1. Cs2MnCl4 (space group P21/m): r²SCAN+U+rVV10 hole mass (along b) 0.72 m_e